ordered Ni3As0.5P0.5 (No. 38) / r²SCAN / width of the energy range where the principal components of Re ε differ in sign: 0.00 eV / absorptive part ε2 of the interband dielectric function averaged from 800 to 2500 nm: 34